Simulation summary

crystal & space group & theory & result \\
\hline
NaCaAsO4 & I-4 & PBEsol & unit-cell volume 247.8 Å³; number of formula units Z 2 \\
InAgSi2O6 & I-42m & PBE & unit cell volume (Z = 2) 190.6 Å³ \\
Ca4Ir2PdPtN4 & Fmmm & PBEsol & unit cell volume 784.9 Å³; number of atoms in the cell 48 \\
LiPN2 & I-42d & HSE06 & unit cell volume (Z = 4) 147.8 Å³ \\